K3(NO2)2I (space group C2/m) / r2SCAN / unit-cell volume: 472.6 Å³ / number of formula units Z: 2 / volume per atom: 23.63 Å³
CsHg (space group Pm-3m) / vdW-DF3-opt2 / unit-cell volume: 88.33 Å³ / number of formula units Z: 1 / volume per atom: 44.17 Å³
InMo<sub>3</sub>Te<sub>3</sub> (space group P6<sub>3</sub>/m) / r2SCAN+rVV10 / unit-cell volume (Z = 2): 354.8 Å³ / volume per atom: 25.34 Å³
CaZn<sub>5</sub> (space group P6/mmm) / r2SCAN+rVV10 / unit-cell volume (6 atoms): 100.7 Å³ / volume per atom: 16.79 Å³
CrPt<sub>2</sub>Cu (space group I4/mmm) / r2SCAN / unit-cell volume: 111.4 Å³ / number of formula units Z: 2 / volume per atom: 13.93 Å³
Re<sub>2</sub>Al (space group I4/mmm) / optB86b-vdW / unit-cell volume (Z = 2): 85.74 Å³
TaNbP<sub>2</sub> (space group Imm2) / PET-MAD-S 1.6+D3(BJ) (machine-learned potential) / unit-cell volume: 124.6 Å³ / number of formula units Z: 2 / volume per atom: 15.58 Å³
PtSi (space group Pm-3m) / PBEsol / unit-cell volume (Z = 1): 28.44 Å³
Sr<sub>3</sub>Ga<sub>2</sub>As<sub>4</sub> (space group C2/c) / HSE06 / unit-cell volume: 978.1 Å³ / number of formula units Z: 4
Cu<sub>4</sub>Zn<sub>2</sub>Ge<sub>2</sub>SeS<sub>3</sub>Te<sub>4</sub> (space group Cm) / PBEsol / unit-cell volume: 724.6 Å³ / number of atoms in the cell: 32
CsS10Sn4Y (space group P-1) / r2SCAN+rVV10 / unit-cell volume: 871.4 Å³ / number of atoms in the cell: 32
β-cadmium diphosphide (space group P4<sub>3</sub>2<sub>1</sub>2) / LDA / unit-cell volume (Z = 8): 531.1 Å³